Crystal & Symmetry & Method & Result \\
\hline
LiCa$_3$PtO$_6$ & R-3c, rhombohedral & DFT (r2SCAN) & cell volume (hexagonal axes) 790.7 Å³; number of formula units Z 6 \\
Sc$_4$PtAu$_2$Ga & R-3m, rhombohedral & r2SCAN+rVV10 & unit-cell volume (hexagonal axes, 24 atoms) 447.1 Å³ \\